First-principles data

formula  symmetry  theory  calculated energy gap [eV]
Cd3Zn3S5Se  P3m1  B1WC  2.16
Hf2CN4  P-3m1  LDA  2.44